## manganese cobalt boride (Mn2Co21B6) [Fm-3m, #225]
DFT-r2SCAN results
magnetic moment: 36.2 μB per formula unit

## Ba2PtTiSe6 [P-3m1]
r2SCAN+rVV10 results
magnetic moment per formula unit: 0.00 μB

## intermetallic Ti2PdCuGa2 [P-6m2, #187]
DFT-r2SCAN results
total magnetic moment: 1.72 μB per formula unit

## CsAgN2O6 [C2/m, #12]
r2SCANh results
net magnetic moment: 0.00 μB/formula unit

## Y5TeSe4 [C2/m, #12]
DFT-r2SCAN results
net moment per formula unit: 0.00 μB

## cesium aluminum oxide (CsAlO2) [Fd-3m, #227]
DFT-PBEsol results
total spin moment: 0.00 μB per formula unit

## TlNaNiF4 [I4mm]
LDA+U results
remark: another spin order may be lower
total spin moment: 2.00 μB/formula unit

## thallium palladium fluoride (Tl2PdF5) [P4/mmm, #123]
DFT-r2SCAN results
magnetic moment: 0.00 μB/formula unit

## intermetallic Mg3Gd [Fm-3m, #225]
PBEsol+U results
remark: not the ground state
magnetic moment: 7.41 μB per formula unit

## BeB12C2 [R-3m]
DFT-r2SCAN results
net magnetic moment: 0.00 μB/formula unit

## intermetallic Pt3FePdNi3 [P4mm, #99]
DFT-HSE06 results
remark: another spin order may be lower
magnetic moment: 7.64 μB/formula unit

## NiPd3 [Pm-3m]
DFT-PBEsol results
remark: doubtful
net magnetic moment: 1.35 μB per formula unit

## VPSe [Immm]
DFT-HSE06 results
remark: another spin order may be lower
net magnetic moment per formula unit: 0.89 μB

## intermetallic BaTaAg [P-3m1, #164]
DFT-r2SCAN results
remark: the magnetic order is undecided
magnetic moment per formula unit: 0.07 μB

## CaCu4Ga2 [P42/mnm]
DFT-r2SCAN results
total spin moment per formula unit: 0.00 μB

## CeOs4P12 [Im-3]
r2SCAN0 results
total spin moment: 0.06 μB/formula unit